First-principles data

## tetragonal Pd<sub>8</sub>Sb (I4/mmm)
r2SCAN results
N(E<sub>F</sub>): 0.99 per eV per atom

## hexagonal YCuGa (P-6m2)
r2SCAN results
Im ε<sub>inter</sub> at ħω = 3 eV: 5.4
Im ε<sub>inter</sub> at ħω = 5 eV: 9.9

## monoclinic CuTa<sub>2</sub>O<sub>6</sub> (C2/m)
r²SCAN shifted to the HSE06 gap results
direct absorption onset at α = 1 μm⁻¹: 3.93 eV
calculated offset of the absorption onset above the band gap: 0.21 eV
direct absorption onset at α = 10 μm⁻¹: 4.35 eV
direct-transition absorption coefficient α(589 nm): 0.00 per μm
η<sub>max</sub> of an ideal 0.5 μm thick solar cell (direct transitions only): 0.2 %

## Ag2ZnSiO4 (Pc), holes
r²SCAN+SOC results
remark: The undoped crystal's own electrons and holes change the coefficient by 10 μV/K or more up to 10¹⁹ per cm³ at 900 K, and the second set's often at heavier doping and lower temperature too. Those values, of which some even have their sign reversed, hang on the gap, and on giving electrons and holes the same relaxation time. r2SCAN usually makes a gap too narrow. HSE06 gives these bands a gap of 2.18 eV; The holes are so heavy that they may hop rather than move in bands, which the calculation assumes
Seebeck coefficient α for a doping density of 1e+18/cm³ at 300 K: 759 μV/K
Seebeck coefficient α for a doping density of 1e+19/cm³ at 300 K: 561 μV/K
Seebeck coefficient α for a doping density of 1e+20/cm³ at 300 K: 364 μV/K
Seebeck coefficient α for a doping density of 1e+21/cm³ at 300 K: 176 μV/K

## trigonal SrMgHgF<sub>6</sub> (P-31c)
r2SCAN results
electron effective mass m<sub>n</sub>* (density of states): 0.74 mₑ
300 K effective density of conduction-band states N<sub>C</sub>: 1.6e+19 per cm³
energy separation between the two lowest conduction bands: 0.60 eV
valence-band hole effective mass: 19 mₑ
density of states effective mass of holes: 19 mₑ
effective valence band density of states (300 K): 2.1e+21 per cm³

## La3RhGa3Si2 (P-62m)
r2SCAN results
N(E<sub>F</sub>): 0.34 per eV per atom

## tetragonal Sc<sub>5</sub>Co<sub>4</sub>Pd (P4/mmm), (110) surface plane, 4.3 Å film
vdW-DF2 results
remark: doubtful: it includes the strain energy of another functional's geometry
specific surface energy: 1.4 J m⁻²

## monoclinic Pd<sub>2</sub>AuBi<sub>2</sub> (C2/m)
r2SCAN results
unscreened free-electron (Drude) plasma energy: 4.70 eV
minimum unscreened plasma energy over polarizations: 4.49 eV
lowest plasmon energy: 9.69 eV
−ε<sub>1</sub>/ε<sub>2</sub> at 633 nm: 0.26
solar absorptance α<sub>s</sub> (opaque): 34 %
light transmittance τ<sub>v</sub> of a 10 nm layer: 19 %

## trigonal Mg<sub>3</sub>HfCo<sub>8</sub> (P3m1)
r2SCAN results
Hf local moment: -0.37 Bohr magnetons

## monoclinic Gd(IO<sub>3</sub>)<sub>3</sub> (P2<sub>1</sub>/c)
r2SCAN results
B/G: 1.73
longitudinal sound velocity v<sub>L</sub>: 3.31 km/s
sound velocity v<sub>T</sub> (shear mode): 1.89 km/s
mean sound velocity v<sub>m</sub>: 2.10 km/s
Debye temp.: 250 K
theoretical minimum κ<sub>L</sub>: 0.63 W/m·K

## HfTa2Ru (Immm)
r2SCAN results
single-crystal elastic constant C44: 102 GPa
single-crystal elastic constant C55: 87.4 GPa
single-crystal elastic constant C66: 92.0 GPa

## monoclinic Cs<sub>2</sub>KBO<sub>3</sub> (C2)
r2SCAN results
electron effective mass m<sub>n</sub>* (density of states): 0.52 mₑ
300 K effective density of conduction-band states N<sub>C</sub>: 9.4e+18 per cm³
energy separation between the two lowest conduction bands: 1.28 eV
valence-band hole effective mass: 22 mₑ
density of states effective mass of holes: 12 mₑ
effective valence band density of states (300 K): 1.1e+21 per cm³

## monoclinic MgMnV<sub>2</sub>O<sub>6</sub> (C2/c)
r²SCAN+SOC results
m<sub>orb</sub>(V) for M ∥ b: -0.014 Bohr magnetons

## wurtzite GaP (P63mc), interstitial Ga
DD-RSH-CAM results
remark: further charges may be stable
(2+/+) defect level above the top of the valence band: 0.00 eV
(2+/+) defect level below the bottom of the conduction band: 2.29 eV
(+/0) defect level above the top of the valence band: 2.27 eV
(+/0) defect level below the bottom of the conduction band: 0.02 eV

## 4H-CdBr<sub>2</sub>(0001) [4H polytype] grown on tetragonal CuInSe<sub>2</sub>(101)
r²SCAN+rVV10 results
ideal work of separation: 0.167 J m⁻²
smallest cross-interface atomic separation: 3.47 Å
interface dipole barrier: -0.0278 eV

## rhombohedral ZnGeO<sub>3</sub>(0001) grown on rhombohedral GeSb<sub>2</sub>Te<sub>4</sub>(0001)
r²SCAN+rVV10 results
ideal work of separation: 0.461 J m⁻²
smallest cross-interface atomic separation: 2.89 Å
interface dipole barrier: 0.690 eV

## tetragonal K<sub>2</sub>PdBr<sub>4</sub> (P4/mmm)
r²SCAN+rVV10 results
splitting of the top two valence bands: 0.00 eV

## BaGe2O5 (Cmce), Al on Ge's site, site 8f at 0 0.17 0.82
r²SCAN with HSE06 band edges results
remark: further charges may be stable
0–0 transition energy for electron capture starting from charge state 0: 2.39 eV
reorganization energy for electron capture by the q = 0 defect: 1.40 eV
mean phonon energy E<sub>ph</sub> for capture of an electron by the 0 charge state: 58 meV
HR factor S, lower limit (e⁻ capture, charge state 0): 24.3
peak emission energy E<sub>em</sub> for electron capture at charge 0 (if radiative): 0.99 eV

## rhombohedral ordered RuSi<sub>0.75</sub>Ge<sub>0.25</sub> (R3)
MACE-MPA-0 (machine-learned potential) results
bulk elastic modulus: 171 GPa

## Hf2VSe4Te2 (P3m1)
rVV10 results
volume: 26 Å³/atom

## monoclinic ZnAu<sub>2</sub>F<sub>8</sub> (C2/m)
r²SCAN+rVV10 results
formation energy from the elements: -1.6 eV per atom

## scheelite SrWO<sub>4</sub>
DD-r²SCANH with spin-orbit coupling results
calculated energy gap: 7.5 eV

## tetragonal Zr<sub>3</sub>SiO<sub>8</sub> (I-42m), (001) surface plane, top layer 2 O, then 2 Zr, from the bulk band edges
r2SCAN results
VBM depth below vacuum: 8.0 eV

## trigonal Cu<sub>2</sub>GeS<sub>3</sub> (P31m)
r2SCAN results
ρλ product along the least favorable axis: 89.9 ×10⁻¹⁶ Ω m²

## K2Cr2US6 (C2/m)
r2SCAN results
effective valence band density of states (300 K): 4.5e+20 per cm³
splitting between the top valence band and the next same-spin band: 0.00 eV
energy separation between the spin-up and spin-down valence-band maxima: 1.34 eV

## GaNbO4 (C2/m), -1.5% biaxial strain in the (001) plane
PBEsol results
lowest optical phonon frequency at Γ (imaginary shown as negative): 112.8 cm⁻¹
orientationally averaged electronic relative permittivity ε<sub>r</sub>,∞: 4.544
long-wavelength refractive index n<sub>∞</sub> averaged over polarisation directions: 2.132

## BiSb (Imm2)
r²SCAN+rVV10 results
Re(ε) at 633 nm: -17
imaginary part of the dielectric constant at a wavelength of 633 nm: 49

## Ruddlesden-Popper Sr2TiO4 (I4/mmm), +3% shear strain between [110] and [001]
SCAN results
remark: doubtful
average electron effective mass: 0.65 mₑ

## monoclinic Bi<sub>4</sub>I (C2/m)
r²SCAN+rVV10 results
remark: metallic, and in good metals electrons carry most of the heat
B/G: 2.57
longitudinal sound velocity v<sub>L</sub>: 2.29 km/s
sound velocity v<sub>T</sub> (shear mode): 1.16 km/s
mean sound velocity v<sub>m</sub>: 1.30 km/s
Debye temp.: 116 K
theoretical minimum κ<sub>L</sub>: 0.23 W/m·K

## orthorhombic LaAgO<sub>3</sub> (Pbcm), at 300 K
r2SCAN results
size of cubic forces relative to harmonic forces in per cent for classical thermal motion: 16
four-phonon percentage of the total scattering rate of heat-carrying phonons: 3
tunnelling contribution as a percentage of thermal conductivity: 3

## trigonal PtCu<sub>2</sub>Zn<sub>6</sub> (P-3m1)
r2SCAN results
color coordinate L*: 84
a*: 3
b*: 0.00
CIELAB chroma C*: 3

## monoclinic Cs<sub>2</sub>NiCrSe<sub>4</sub> (C2/c)
r²SCAN+rVV10 results
m<sub>e</sub>*[010]: 6.5 mₑ
effective mass m<sub>n</sub>* for electrons 13° away from the c axis: 7.4 mₑ
m<sub>e</sub>* at 13° from the (100) plane normal: 9.5 mₑ